We ran DFT-r2SCAN on monoclinic ZrCu2Al4 (P21/m, no. 11) and found that its 4d-projected local density of states at the Fermi level per eV per zirconium atom is 0.46, its 3d-projected local density of states at the Fermi level per eV per copper atom is 0.038 and its 3p-projected local density of states at the Fermi level per eV per aluminum atom is 0.11.
We ran r2SCAN+U+rVV10 shifted to the HSE06 gap on monoclinic RbSrTiBr6 (Cc, no. 9) and found that its calculated absorption onset relative to the band gap is 0.11 eV, its lowest photon energy with direct absorption coefficient α_dir ≥ 10 μm⁻¹ is 3.90 eV, its direct absorption coefficient at 589 nm is 0.00 per μm and its ideal solar cell efficiency for a 0.5 μm thick absorber with direct absorption only is 3.6 %.
We ran r2SCAN+U+rVV10 on trigonal NiS2O6F2 (P-3, no. 147) and found that its electron occupation of the 2p subshell per fluorine atom is 5.4 and its VBM-referenced center of mass of the occupied F 2p partial DOS is -5.07 eV.
We ran DFT-PBEsol on Mo substituting for Mn in Mn2Co4AlGe (R-3m) (1 in 8) and found that its density of states N(E) averaged over approximately EF ± 0.4 eV is 0.450 states/eV per atom, its spin polarization around the Fermi energy is 69.47 %, its net μ_spin per cell is 35 Bohr magnetons and its maximum site-projected spin moment is 2.893 Bohr magnetons.
When triclinic Na2CaP2O7 (P-1, no. 2) is calculated with GW (G0W0@r2SCAN), the calculated Eg^dir is 8.75 eV, the QP weight at the VBM is 0.81 and the Z factor at the conduction band edge is 0.88.
We ran r2SCAN+rVV10 on monoclinic CsRbCu2Se2 (P21/m, no. 11) and found that its average Bader charge of Cs is 0.78 e, its average Bader charge of Rb is 0.80 e, its average Bader charge of Cu is 0.16 e and its average Bader charge of Se is -0.95 e.
When chalcopyrite MgSiAs2 (I-42d, no. 122) (under 2 GPa) is calculated with DFT-PBEsol, the minimum optical phonon frequency ω_min at the Γ point (imaginary modes negative) is 65.48 cm-1.
When rhombohedral Cs3Ce3ThTe8 (R-3m, no. 166) is calculated with r2SCAN+rVV10, the heat of formation is -1.62 eV per atom.